Task: estimate the r2SCAN result for BaGe(BO₃)₂ (R3̄).
Answer: single-crystal elastic constant C15 -20.6 GPa

Task: estimate the r2SCAN result for tin(II) carbonate (Pnma).
Answer: electron mass parallel to the b-axis 0.70 mₑ, electron effective mass along c 1.9 mₑ and me* along a 3.3 mₑ

Task: estimate the r2SCAN result for ZrZn₂Ga₃ (Cmmm).
Answer: plasma energy 4.87 eV, root-mean-square Fermi velocity 7.86 ×10⁵ m/s, bulk resistivity × electron mean free path 18.5 ×10⁻¹⁶ Ω m², lowest Drude plasma frequency 4.42 eV, ħω_p (max) 5.52 eV and best-axis ρλ 15.4 ×10⁻¹⁶ Ω m²

Q: What does HSEsol give for B2 NiMn (Pm3̄m) (-0.8% uniaxial strain along [110])?
A: The lowest zone-center optical phonon frequency (negative if imaginary) is 262.9 cm⁻¹.